DFT results

DFT-PBEsol gives Ta$_4$NbV$_3$Fe$_4$ (P2/m) a volume of 13.9 Å³ per atom.